Simulation summary

Within r2SCAN meta-GGA, Rb2ZnGeSe4 (I-4, tetragonal) is found to have a minimum vertical gap Eg,dir of the model's initial r²SCAN bands of 2.10 eV.